Compound, Space group, Method, Remark, Result
As3BN4, P-43m, rev-vdW-DF2, -, cell volume 98.31 Å³; number of atoms in the cell 8
TiGaAl, I41/amd, DFT (r2SCAN), -, cell volume 373.7 Å³; number of atoms in the cell 24; volume per atom 15.57 Å³
Ag2Hf5Ta, P-4m2, hybrid DFT (HSE06), -, cell volume 161.9 Å³; number of atoms in the cell 8; volume per atom 20.23 Å³
AuCu7, Fm-3m, DFT (r2SCAN), -, cell volume V 394.2 Å³; number of atoms in the cell 32
CoNiRh2Ti4, P4/mmm, DFT-PBEsol, -, unit cell volume (8 atoms) 109.9 Å³
Ga2GeLa4Si5, C2, SevenNet-0 (machine-learned potential), -, volume of the unit cell 539.0 Å³; number of atoms in the cell 24
Ge4Si7Sn, P3m1, DFT (LDA), -, unit-cell volume (12 atoms) 254.5 Å³
Ge3HfO8, C2/m, SevenNet-l3i5+D3(BJ) (machine-learned potential), -, conventional cell volume (Z = 2) 247.1 Å³
AlPdTi, P63/mmc, optB88-vdW, -, volume of the conventional unit cell 92.08 Å³; number of formula units Z 2
cubic BaSnO3, Pm-3m, SevenNet-0 (machine-learned potential), -, unit cell volume 73.43 Å³; number of formula units Z 1
CaMnO3, Pnma, DFT (LDA), not the ground state, cell volume V 197.5 Å³; number of atoms in the cell 20
F13Na5Nb2, C2/m, DFT (r2SCAN), -, unit cell volume 517.6 Å³; number of formula units Z 2; volume per atom 12.94 Å³
HfNbTi2O8, Pm, DFT-PBE, -, unit cell volume 138.7 Å³; number of formula units Z 1; volume per atom 11.56 Å³
ScTiZn, P4/nmm, DFT-PBEsol, -, unit cell volume 106.4 Å³; number of atoms in the cell 6
BaCl2O2Sn, P4mm, DFT-PBEsol, -, volume of the unit cell 117.9 Å³; number of formula units Z 1
Cu4Pd3Sc2, C2/m, DFT (r2SCAN), -, cell volume (18 atoms) 260.6 Å³
4H-carborundum, -, PET-OMAD-S (machine-learned potential), -, volume of the conventional unit cell (Z = 4) 82.82 Å³; volume per atom 10.35 Å³
AgH3K, I4/mmm, hybrid DFT (HSE06), -, unit cell volume (20 atoms) 291.3 Å³; volume per atom 14.56 Å³
Nb3HfO8, Imm2, DFT (r2SCAN), -, cell volume (48 atoms) 577.6 Å³; volume per atom 12.03 Å³
Cl4CsW, Cmcm, r2SCAN+U+rVV10, -, cell volume 770.6 Å³; number of formula units Z 4; volume per atom 32.11 Å³
BrK2ORb, P4/mmm, DFT-PBEsol, -, cell volume V 146.6 Å³; number of atoms in the cell 5
ordered Sr0.5Ca1.5Pt, Pmc21, DFT (r2SCAN), -, volume of the unit cell 325.7 Å³; number of atoms in the cell 12
BiHf4Ni4Sb3, Fmm2, HSE06+D3(BJ), -, unit cell volume (Z = 4) 939.3 Å³; volume per atom 19.57 Å³
BiRbSn, Pnma, DFT (r2SCAN), -, volume of the unit cell 1042 Å³; number of atoms in the cell 24; volume per atom 43.43 Å³